DFT results

With r²SCAN, we obtain for Eu2Ge in Pnma a shear modulus of 16.5 GPa, a Young modulus of 42.5 GPa, a Poisson's coefficient ν of 0.29, a ρ_calc of 6.99 g/cc, an incompressibility K of 31.9 GPa and a universal anisotropy index (5G_V/GR + KV/KR − 6) of 1.4. Calculations on Ce6Pd6P17 in I-43m with r²SCAN yield a ΔEf of -0.99 eV/atom. Calculations on MnSb4Se7 in Cm with r²SCAN+rVV10 yield a bandgap pressure coefficient αP of -35.2 meV/GPa, a calculated bandgap volume deformation potential αV of 0.98 eV, a calculated dE_g^dir/d ln V of 0.98 eV, a slope of ln(magnetic moment) vs. ln(volume) of 0.03 and an incompressibility K of 27.9 GPa. Calculations on a neutral Rh vacancy in Sc2Rh5SiB2 in P4/mbm (site 2c at 0 0.5 0.5, Rh-rich) with r²SCAN yield a ΔEf of 2.46 eV. With r²SCAN, we obtain for the magnesium rhodium cobalt carbide MgRhCo2C in No. 123 (+0.75% biaxial strain parallel to (001)) (remark: doubtful) an energy relative to the unstrained structure of 1.354 meV/atom and a mean biaxial stress (tension positive) of 2.738 GPa. Calculations on Mg2Hg2SSe3 in P3m1 with GGA-PBEsol (remark: without LO-TO splitting) yield a highest optical phonon frequency at Γ of 340 cm⁻¹. Calculations on Mg48Si34O85(OH)62 in Pm with GGA-PBE yield a bulk modulus B of 57 GPa. Calculations on the Se 3d core level of 2H-MoSe2 in P63/mmc (reference: 2H-NbSe2, in space group 194) with r²SCAN yield a binding energy EB (E_VBM = 0) of 53.96 eV, a core-electron binding energy shift (ΔCEBE) of 0.86 eV, a core-level shift in the initial-state approximation of 0.56 eV and a BE shift due to core-hole screening of 0.30 eV. Calculations on As2 O6 U1 in No. 12 with vdW-DF-cx (remark: doubtful: it includes the strain energy of another functional's geometry) yield a ΔEf of -2.08 eV/atom. Calculations on Zr2Rh4Zn3 in C2/m with r²SCAN yield a real part of the dielectric function at 633 nm of 2.5 and an ε″(633 nm) of 21. With r²SCAN+U+rVV10, we obtain for the cesium zinc titanium chloride CsZnTiCl6 in No. 5 a ΔEf of -1.81 eV/atom. With r²SCAN, we obtain for the (310) surface of Th2AlH4 in I4/mcm (ending in H over Th) a surface energy of 1.12 J m-2.